Simulation summary

formula & space group & system & method & remark & transition level above valence band (0/-2) [eV] & transition level below conduction band (0/-2) [eV] & transition level above valence band (-2/-3) [eV] & transition level below conduction band (-2/-3) [eV] \\
\hline
La3CuSiS7 & P6_3, No. 173 & Cu antisite on the Si site (Cu(Si)) & hybrid DFT (HSE06) & further charges may be stable & 1.04 & 1.63 & 1.62 & 1.05 \\